Simulation summary

Hf8Ru3Au (P4/mmm) was studied in r2SCAN meta-GGA, where its cell volume V equals 227.2 Å³, its number of atoms in the cell equals 12 and its volume per atom equals 18.93 Å³. Cd3 Na2 Te4 (P-43m, cubic) was studied in PBE+D3(BJ), where its cell volume V (9 atoms) equals 299.4 Å³. Within r2SCAN+U, F5 Mn2 (P-1, triclinic) is found to have a cell volume V (Z = 2) of 186.5 Å³. Co1 O5 P1 Pb1 (C2/c, monoclinic) was studied in r2SCAN+U, where its cell volume V (32 atoms) equals 390.7 Å³. Within r2SCAN+rVV10, Br6 Cd1 Cs2 Sr1 (I4/m, tetragonal) is found to have a cell volume V (Z = 2) of 729.0 Å³. Within PET-MAD-S 1.6 (machine-learned potential), Ga1 In5 Sb6 (Cm, monoclinic) is found to have a cell volume V (Z = 2) of 814.0 Å³. delta′-NbN was studied in PET-OMat-S (machine-learned potential), where its cell volume V (4 atoms) equals 43.72 Å³ and its volume per atom equals 10.93 Å³. F2 O4 Sb1 Ta1 (Ima2, orthorhombic) was studied in r2SCAN meta-GGA, where its cell volume V equals 573.8 Å³, its number of formula units Z equals 4 and its volume per atom equals 17.93 Å³. Within DFT (PBEsol), Ag1 La1 Ni1 Si2 (P4/nmm, tetragonal) is found to have a cell volume V (10 atoms) of 172.5 Å³. Pb3 S1 Se1 Te1 (I4mm, tetragonal) was studied in DFT (PBEsol), where its cell volume V equals 352.9 Å³, its number of formula units Z equals 2 and its volume per atom equals 29.41 Å³. Rh15 Sm2 (C2/m, monoclinic) was studied in DFT (PBE), where its cell volume V (34 atoms) equals 545.7 Å³. Within r2SCAN+U, NaSn2MoF8 (P-1) is found to have a cell volume V of 198.4 Å³, a number of formula units Z of 1 and a volume per atom of 16.53 Å³.